{"formula": "U3LaCs2O12", "sg": "No. 166", "xc": "r2SCAN", "magnetisation [T]": 0.031, "spin polarisation at Fermi level [%]": -74}